Ti3CNS in P-3m1
functional: DFT-r2SCAN
electric field gradient V<sub>zz</sub> at S: 3.21 ×10²¹ V/m²
EFG asymmetry parameter η at the S site: 0.00
abs(C<sub>Q</sub>) for S: 5.38 MHz
S NQR frequency ν<sub>NQR</sub> (highest line): 2.69 MHz

La<sub>7</sub>MnCl<sub>12</sub> in R-3
functional: r2SCAN+rVV10
calculated electronic band gap: 0.34 eV

CdSnS<sub>3</sub> in R-3
functional: HSE06+D3(BJ)
remark: without LO-TO splitting
highest Γ-point phonon frequency: 365 cm-1

Mn<sub>2</sub>Co<sub>8</sub>Ru<sub>10</sub>B in R-3m
functional: DFT-r2SCAN
magnetization M: 0.00 μB per atom